Computed values

When orthorhombic Au3NbTe2Se2 (Cmm2) is calculated with HSE06 + spin-orbit coupling, the relaxation-time-normalized electrical conductivity of the undoped crystal at 900 K is 0.00085 ×10¹⁸ per Ω m s. When monoclinic SrPt4As6 (C2/c) is calculated with r2SCAN + spin-orbit coupling (remark: The undoped crystal's own electrons and holes change the coefficient by 10 μV/K or more up to 10¹⁹ per cm³ at 600 K and up to 10²⁰ at 900 K, and the second set's often at heavier doping and lower temperature too. Those values, of which some even have their sign reversed, hang on the gap, and on giving electrons and holes the same relaxation time. r2SCAN usually makes a gap too narrow. HSE06 gives these bands a gap of 0.49 eV), the intrinsic electrical conductivity in the most conductive direction divided by the relaxation time at room temperature is 0.0059 ×10¹⁸ per Ω m s, the intrinsic electrical conductivity in the most conductive direction divided by the relaxation time at 600 K is 0.40 ×10¹⁸ per Ω m s, the intrinsic electrical conductivity in the most conductive direction divided by the relaxation time at 900 K is 2.1 ×10¹⁸ per Ω m s, the relaxation-time-normalized conductivity at room temperature (undoped, second-highest principal value) is 0.0046 ×10¹⁸ per Ω m s, the relaxation-time-normalized conductivity at 600 K (undoped, second-highest principal value) is 0.33 ×10¹⁸ per Ω m s and the relaxation-time-normalized conductivity at 900 K (undoped, second-highest principal value) is 1.7 ×10¹⁸ per Ω m s. We ran r2SCAN + spin-orbit coupling on orthorhombic SrMgGe (Pnma) (remark: The undoped crystal's own electrons and holes change the coefficient by 10 μV/K or more up to 10¹⁹ per cm³ at 600 K and up to 10²⁰ at 900 K, and the second set's often at heavier doping and lower temperature too. Those values, of which some even have their sign reversed, hang on the gap, and on giving electrons and holes the same relaxation time. r2SCAN usually makes a gap too narrow. HSE06 gives these bands a gap of 0.35 eV) and found that its relaxation-time-normalized electrical conductivity of the undoped crystal at room temperature is 0.0082 ×10¹⁸ per Ω m s, its relaxation-time-normalized electrical conductivity of the undoped crystal at 600 K is 0.34 ×10¹⁸ per Ω m s and its relaxation-time-normalized electrical conductivity of the undoped crystal at 900 K is 1.7 ×10¹⁸ per Ω m s. We ran r2SCAN + spin-orbit coupling on tetragonal Ag2MgSnTe4 (I-42m) (remark: The undoped crystal's own electrons and holes change the coefficient by 10 μV/K or more up to 10¹⁹ per cm³ at 600 K and up to 10¹⁹ at 900 K, and the second set's often at heavier doping and lower temperature too. Those values, of which some even have their sign reversed, hang on the gap, and on giving electrons and holes the same relaxation time. r2SCAN usually makes a gap too narrow. HSE06 gives these bands a gap of 0.64 eV) and found that its intrinsic electrical conductivity in the a direction divided by the relaxation time at room temperature is 0.0062 ×10¹⁸ per Ω m s, its intrinsic electrical conductivity in the a direction divided by the relaxation time at 600 K is 0.20 ×10¹⁸ per Ω m s, its intrinsic electrical conductivity in the a direction divided by the relaxation time at 900 K is 0.94 ×10¹⁸ per Ω m s, its σ_cc/τ at zero doping and T = 300 K is 0.0052 ×10¹⁸ per Ω m s, its σ_cc/τ at zero doping and T = 600 K is 0.16 ×10¹⁸ per Ω m s and its σ_cc/τ at zero doping and T = 900 K is 0.67 ×10¹⁸ per Ω m s. When monoclinic ZrTi2Ni2Pd2As4 (Pm) is calculated with r2SCAN + spin-orbit coupling (remark: The undoped crystal's own electrons and holes change the coefficient by 10 μV/K or more up to 10²⁰ per cm³ at 300 K, up to 10²¹ at 600 K and up to 10²¹ at 900 K, and the second set's often at heavier doping and lower temperature too. Those values, of which some even have their sign reversed, hang on the overlap, and on giving electrons and holes the same relaxation time. r2SCAN can close a real gap. HSE06 gives these bands no gap), the intrinsic electrical conductivity in the most conductive direction divided by the relaxation time at room temperature is 19 ×10¹⁸ per Ω m s, the intrinsic electrical conductivity in the most conductive direction divided by the relaxation time at 600 K is 26 ×10¹⁸ per Ω m s, the intrinsic electrical conductivity in the most conductive direction divided by the relaxation time at 900 K is 34 ×10¹⁸ per Ω m s, the relaxation-time-normalized conductivity at room temperature (undoped, second-highest principal value) is 12 ×10¹⁸ per Ω m s, the relaxation-time-normalized conductivity at 600 K (undoped, second-highest principal value) is 18 ×10¹⁸ per Ω m s and the relaxation-time-normalized conductivity at 900 K (undoped, second-highest principal value) is 22 ×10¹⁸ per Ω m s. When B (Pnnm) is calculated with r2SCAN + spin-orbit coupling, the relaxation-time-normalized electrical conductivity of the undoped crystal at 900 K is 0.00089 ×10¹⁸ per Ω m s. When monoclinic Sr4Bi2O (P2_1/m) is calculated with r2SCAN + spin-orbit coupling (remark: The undoped crystal's own electrons and holes change the coefficient by 10 μV/K or more up to 10¹⁹ per cm³ at 600 K and up to 10²⁰ at 900 K, and the second set's often at heavier doping and lower temperature too. Those values, of which some even have their sign reversed, hang on the gap, and on giving electrons and holes the same relaxation time. r2SCAN usually makes a gap too narrow. HSE06 gives these bands a gap of 0.14 eV), the intrinsic electrical conductivity in the most conductive direction divided by the relaxation time at room temperature is 0.023 ×10¹⁸ per Ω m s, the intrinsic electrical conductivity in the most conductive direction divided by the relaxation time at 600 K is 0.36 ×10¹⁸ per Ω m s, the intrinsic electrical conductivity in the most conductive direction divided by the relaxation time at 900 K is 1.2 ×10¹⁸ per Ω m s, the relaxation-time-normalized conductivity at room temperature (undoped, second-highest principal value) is 0.021 ×10¹⁸ per Ω m s, the relaxation-time-normalized conductivity at 600 K (undoped, second-highest principal value) is 0.32 ×10¹⁸ per Ω m s and the relaxation-time-normalized conductivity at 900 K (undoped, second-highest principal value) is 0.99 ×10¹⁸ per Ω m s. We ran r2SCAN + spin-orbit coupling on rhombohedral GeSb2Se4 (R-3m) (remark: The undoped crystal's own electrons and holes change the coefficient by 10 μV/K or more up to 10¹⁹ per cm³ at 600 K and up to 10¹⁹ at 900 K, and the second set's often at heavier doping and lower temperature too. Those values hang on the gap, and on giving electrons and holes the same relaxation time. r2SCAN usually makes a gap too narrow. HSE06 gives these bands a gap of 0.30 eV) and found that its relaxation-time-normalized electrical conductivity of the undoped crystal at room temperature is 0.013 ×10¹⁸ per Ω m s, its relaxation-time-normalized electrical conductivity of the undoped crystal at 600 K is 0.28 ×10¹⁸ per Ω m s and its relaxation-time-normalized electrical conductivity of the undoped crystal at 900 K is 1.2 ×10¹⁸ per Ω m s. We ran r2SCAN + spin-orbit coupling on orthorhombic Ba3MgGe2 (Ibam) (remark: The undoped crystal's own electrons and holes change the coefficient by 10 μV/K or more up to 10¹⁹ per cm³ at 600 K and up to 10²⁰ at 900 K, and the second set's often at heavier doping and lower temperature too. Those values, of which some even have their sign reversed, hang on the gap, and on giving electrons and holes the same relaxation time. r2SCAN usually makes a gap too narrow. HSE06 gives these bands a gap of 0.46 eV) and found that its σ_cc/τ at zero doping and T = 300 K is 0.0091 ×10¹⁸ per Ω m s, its σ_cc/τ at zero doping and T = 600 K is 0.44 ×10¹⁸ per Ω m s and its σ_cc/τ at zero doping and T = 900 K is 1.9 ×10¹⁸ per Ω m s. When monoclinic Ag2In2TeS3 (C2) is calculated with r2SCAN + spin-orbit coupling (remark: The undoped crystal's own electrons and holes change the coefficient by 10 μV/K or more up to 10¹⁹ per cm³ at 900 K, and the second set's often at heavier doping and lower temperature too. Those values hang on the gap, and on giving electrons and holes the same relaxation time. r2SCAN usually makes a gap too narrow. HSE06 gives these bands a gap of 1.29 eV), the intrinsic electrical conductivity in the most conductive direction divided by the relaxation time at 600 K is 0.0032 ×10¹⁸ per Ω m s, the intrinsic electrical conductivity in the most conductive direction divided by the relaxation time at 900 K is 0.075 ×10¹⁸ per Ω m s, the relaxation-time-normalized conductivity at 600 K (undoped, second-highest principal value) is 0.0030 ×10¹⁸ per Ω m s, the relaxation-time-normalized conductivity at 900 K (undoped, second-highest principal value) is 0.071 ×10¹⁸ per Ω m s, the smallest principal value of intrinsic σ/τ at 600 K is 0.0026 ×10¹⁸ per Ω m s and the smallest principal value of intrinsic σ/τ at 900 K is 0.062 ×10¹⁸ per Ω m s. We ran HSE06 + spin-orbit coupling on monoclinic Sr2SnTe2S2 (P2_1/m) and found that its intrinsic electrical conductivity in the most conductive direction divided by the relaxation time at 600 K is 0.0018 ×10¹⁸ per Ω m s, its intrinsic electrical conductivity in the most conductive direction divided by the relaxation time at 900 K is 0.056 ×10¹⁸ per Ω m s, its relaxation-time-normalized conductivity at 600 K (undoped, second-highest principal value) is 0.00075 ×10¹⁸ per Ω m s, its relaxation-time-normalized conductivity at 900 K (undoped, second-highest principal value) is 0.022 ×10¹⁸ per Ω m s, its smallest principal value of intrinsic σ/τ at 600 K is 0.00028 ×10¹⁸ per Ω m s and its smallest principal value of intrinsic σ/τ at 900 K is 0.0082 ×10¹⁸ per Ω m s. We ran r2SCAN + spin-orbit coupling on orthorhombic RuBr3 (Pmmn) (remark: The undoped crystal's own electrons and holes change the coefficient by 10 μV/K or more up to 10²⁰ per cm³ at 300 K, up to 10²¹ at 600 K and up to 10²¹ at 900 K, and the second set's often at heavier doping and lower temperature too. Those values, of which some even have their sign reversed, hang on the gap, and on giving electrons and holes the same relaxation time. r2SCAN usually makes a gap too narrow. HSE06 gives these bands a gap of 1.11 eV; The holes are so heavy that they may hop rather than move in bands, which the calculation assumes) and found that its σ_cc/τ at zero doping and T = 300 K is 0.27 ×10¹⁸ per Ω m s, its σ_cc/τ at zero doping and T = 600 K is 2.0 ×10¹⁸ per Ω m s and its σ_cc/τ at zero doping and T = 900 K is 3.6 ×10¹⁸ per Ω m s.